formula	symmetry	case	functional	median phonon MFP for thermal transport [nm]	median vg of heat-carrying phonons [km s⁻¹]	median heat-carrier lifetime [ps]
Zn3GaCr8S16	R3m, no. 160	temp. 600 K	r2SCAN	82	3.3	18
BaZnOTe	P6_3mc, no. 186	temp. 300 K	r2SCAN+rVV10	29	1.7	16
CaLa2Se4	P2/m, no. 10	temp. 300 K	r2SCAN+rVV10	23	1.7	13
In2Ti2O7	C2/m	at 600 K	r2SCAN	20	2.9	5.8
Mg2Co3O8	P63mc	at 600 K	r2SCAN+U	30	4.2	6.2
Ba2Fe2Ti4O13	C2/m, no. 12	temp. 600 K	r2SCAN+U	11	3.1	3.5
double perovskite Sr2YTaO6	-	temp. 300 K	r2SCAN	26	2.8	7.8
HfVSi2O7	C2	at 300 K	r2SCAN+U	59	3.4	15
Sr6MnIn(BO3)6	P-1, no. 2	temp. 300 K	r2SCAN+U	31	3.1	6.4